First-principles data

r2SCAN predicts that Ca3Rh4Ga4 [I-43m] has a reflectance (450 nm) of 48 %, a reflectance (550 nm) of 51 %, a reflectance (633 nm) of 60 % and a reflectance (650 nm) of 59 %.
r2SCAN predicts that AgZn2In2 [C2/c] has a reflectance (450 nm) of 81 %, a reflectance (550 nm) of 81 %, a reflectance (633 nm) of 80 % and a reflectance (650 nm) of 80 %.
r2SCAN gives La3Y2Au3 [Immm] a reflectance (450 nm) of 58 %, a reflectance (550 nm) of 59 %, a reflectance (633 nm) of 55 % and a reflectance (650 nm) of 55 %.
r2SCAN gives Hf2InB [P63/mmc] a reflectance (450 nm) of 39 %, a reflectance (550 nm) of 44 %, a reflectance (633 nm) of 44 % and a reflectance (650 nm) of 45 %.
r2SCAN predicts that Y4RhIn12 [Im-3m] has a reflectance (450 nm) of 63 %, a reflectance (550 nm) of 61 %, a reflectance (633 nm) of 61 % and a reflectance (650 nm) of 60 %.
r2SCAN gives La2Pd3AgSn4 [P-4m2] a reflectance (450 nm) of 36 %, a reflectance (550 nm) of 51 %, a reflectance (633 nm) of 54 % and a reflectance (650 nm) of 54 %.
r2SCAN predicts that YScAg4 [P4/mmm] has a reflectance (450 nm) of 46 %, a reflectance (550 nm) of 52 %, a reflectance (633 nm) of 50 % and a reflectance (650 nm) of 51 %.
r2SCAN predicts that YScSe2 [R3m] has a reflectance (450 nm) of 21 %, a reflectance (550 nm) of 39 %, a reflectance (633 nm) of 57 % and a reflectance (650 nm) of 60 %.
r2SCAN predicts that ZrTi2AuC [P4/mmm] has a reflectance (450 nm) of 52 %, a reflectance (550 nm) of 51 %, a reflectance (633 nm) of 51 % and a reflectance (650 nm) of 50 %.
r2SCAN predicts that CaLa2RuC4 [C2/m] has a reflectance (450 nm) of 38 %, a reflectance (550 nm) of 42 %, a reflectance (633 nm) of 46 % and a reflectance (650 nm) of 47 %.
r2SCAN predicts that TiCu3Zn [Cmcm] has a reflectance (450 nm) of 42 %, a reflectance (550 nm) of 47 %, a reflectance (633 nm) of 51 % and a reflectance (650 nm) of 51 %.
r2SCAN gives La2RhPd3Sn2 [P3m1] a reflectance (450 nm) of 40 %, a reflectance (550 nm) of 39 %, a reflectance (633 nm) of 45 % and a reflectance (650 nm) of 45 %.